{"formula": "Ag2CoV2O7", "sg": "P-421m", "xc": "PBE+U", "unit cell volume (24 atoms) [Å³]": 381.4, "volume per atom [Å³]": 15.89}
{"formula": "NaW2O6", "sg": "I4/mmm", "xc": "r²SCAN", "cell volume V [Å³]": 445.3, "number of atoms in the cell": 36, "volume per atom [Å³]": 12.37}
{"formula": "HgSb2O6", "sg": "P-31m", "xc": "r²SCAN", "volume of the conventional unit cell [Å³]": 119.9, "number of atoms in the cell": 9}
{"formula": "Rb2KPdCl5F", "sg": "Cm", "xc": "vdW-DF2", "volume of the conventional unit cell (20 atoms) [Å³]": 572.6}
{"formula": "europium monosilicide (EuSi)", "sg": "Cmcm", "xc": "r²SCAN", "cell volume (8 atoms) [Å³]": 199.6, "volume per atom [Å³]": 24.95}
{"formula": "In8As3Sb5", "sg": "C222", "xc": "PBEsol", "volume of the unit cell [Å³]": 801.8, "number of formula units Z": 2}
{"formula": "lead metaantimonate (PbSb2O6)", "sg": "P-31m", "xc": "r²SCANh", "cell volume (9 atoms) [Å³]": 131.5}
{"formula": "V2Se3", "sg": "C2/c", "xc": "r²SCAN", "unit cell volume [Å³]": 815.6, "number of formula units Z": 8}
{"formula": "YLuAl2O6", "sg": "P-3m1", "xc": "PBE", "cell volume V (10 atoms) [Å³]": 118.1}
{"formula": "Heusler-type trimanganese silicide", "xc": "PBEsol", "remark": "doubtful", "conventional cell volume [Å³]": 172.4, "number of formula units Z": 4}
{"formula": "Y5C", "sg": "C2/m", "xc": "SevenNet-l3i5 (machine-learned potential)", "unit-cell volume (Z = 2) [Å³]": 333.8}
{"formula": "AgAu6Zn2Al", "sg": "P21", "xc": "r²SCAN+rVV10", "volume of the unit cell (20 atoms) [Å³]": 327.4}
{"formula": "GeSi5", "sg": "P3m1", "xc": "r²SCAN", "unit cell volume (6 atoms) [Å³]": 123.7, "volume per atom [Å³]": 20.62}
{"formula": "SrCo2SiGe", "sg": "I4mm", "xc": "PBEsol", "unit cell volume (10 atoms) [Å³]": 163.9}
{"formula": "MoSnS2Te2", "sg": "Imm2", "xc": "SevenNet-l3i5 (machine-learned potential)", "cell volume [Å³]": 686.2, "number of atoms in the cell": 24}
{"formula": "Ta6HfRu", "sg": "Pmmm", "xc": "PBEsol", "volume of the unit cell [Å³]": 139.4, "number of atoms in the cell": 8, "volume per atom [Å³]": 17.42}